Calculated properties

crystal  symmetry  functional  cell volume [Å³]  number of atoms in the cell
PbSi3C4  P3m1  GFN1-xTB (tight binding)  100.9  8